Calculated properties

## Ir3MoRu3W (Amm2)
HSE06 results
conventional cell volume: 223.2 Å³
number of formula units Z: 2

## Ga2S2Se (I41md)
r2SCAN results
unit cell volume (Z = 4): 499.3 Å³
volume per atom: 24.96 Å³

## TlCu2VO4 (P-421c)
r2SCAN results
cell volume V: 256.5 Å³
number of atoms in the cell: 16

## BrHIK (Pm)
r2SCAN results
unit cell volume: 154.6 Å³
number of formula units Z: 1
volume per atom: 38.65 Å³

## MgCr2O4 (Cmcm)
revPBE+D3 results
unit cell volume (Z = 4): 260.1 Å³
volume per atom: 9.290 Å³

## Ba3InN4Sc (P-1)
r2SCAN results
unit cell volume: 735.1 Å³
number of formula units Z: 4
volume per atom: 20.42 Å³

## copper(II) pyrovanadate (P21/c)
r²SCAN+U results
unit cell volume (44 atoms): 518.3 Å³

## HfN3VZr (P3m1)
SevenNet-0 (machine-learned potential) results
cell volume: 129.5 Å³
number of atoms in the cell: 12

## Ag3O4 (P21/c)
vdW-DF-C09 results
volume of the conventional unit cell (Z = 2): 177.9 Å³
volume per atom: 12.71 Å³

## SSe3SnTi (Pm)
r²SCAN+D3(BJ) results
cell volume V (6 atoms): 142.0 Å³

## CsSnBiI4Br2 (Cc)
PBEsol results
unit cell volume (36 atoms): 1689 Å³

## CsRa3TaO6 (R-3c)
r2SCAN results
unit-cell volume (hexagonal axes): 1309 Å³
number of formula units Z: 6